Calculated properties

We ran GGA-PBEsol on manganese diboride [#194] and found that its lowest optical phonon at the zone centre (negative if imaginary) is 147.4 cm⁻¹.